DFT results

Within AM05, CsLi2P (R-3m) is found to have a volume of the unit cell (hexagonal axes) of 304.5 Å³, a number of atoms in the cell of 12 and a volume per atom of 25.37 Å³. TlHg2MnCl8 (P-1) was studied in r²SCAN+U+rVV10, where its volume of the unit cell equals 304.9 Å³ and its number of atoms in the cell equals 12. Sr$_2$Zr$_7$O$_{16}$ (R$\bar{3}$, No. 148) was studied in r²SCAN, where its unit-cell volume (hexagonal axes) equals 957.0 Å³ and its number of formula units Z equals 3. F6NaRhTl2 (Fm-3m) was studied in r²SCAN, where its unit-cell volume (Z = 4) equals 607.6 Å³. Within GGA-PBEsol, RuTeSe (P2/m) is found to have a cell volume V of 121.9 Å³ and a number of formula units Z of 2. Within GGA-PBEsol, NbCo2Pt (Fm-3m) is found to have a unit cell volume (16 atoms) of 208.2 Å³. Within GGA-PBEsol, V$_7$Zn (I4/mmm, No. 139) is found to have a volume of the conventional unit cell of 208.6 Å³, a number of atoms in the cell of 16 and a volume per atom of 13.04 Å³. Tl$_2$Hg$_3$S$_4$ (C2/c, No. 15) was studied in LAK, where its volume of the unit cell equals 1080 Å³ and its number of atoms in the cell equals 36. Within PET-OMat-S (machine-learned potential), 2H-BaCoO$_3$ is found to have a cell volume (Z = 2) of 136.2 Å³ and a volume per atom of 13.62 Å³. Na6Si3OS8 (P21/c) was studied in r²SCANh, where its cell volume V equals 1572 Å³ and its number of atoms in the cell equals 72. In$_3$Sn (Pm$\bar{3}$m, No. 221) was studied in r²SCAN, where its cell volume (4 atoms) equals 106.2 Å³ and its volume per atom equals 26.54 Å³. Y$_3$Hg$_2$Al$_7$ (R$\bar{3}$m, No. 166) was studied in vdW-DF2, where its cell volume V (hexagonal axes, Z = 3) equals 778.1 Å³. CsAgO$_2$ (C2/c, No. 15) was studied in HISS+SOC, where its volume of the conventional unit cell (16 atoms) equals 390.7 Å³. Within PET-OMAD-S (machine-learned potential), hcp Sn (P6$_3$/mmc, No. 194) is found to have a volume of the unit cell of 52.50 Å³ and a number of atoms in the cell of 2. Within r²SCAN, ScAl(PO$_4$)$_2$ (I$\bar{4}$m2, No. 119) is found to have a volume of the conventional unit cell of 233.3 Å³ and a number of formula units Z of 2. Within LDA, Hf3Al (Pm-3n) is found to have a unit cell volume of 154.7 Å³, a number of atoms in the cell of 8 and a volume per atom of 19.34 Å³.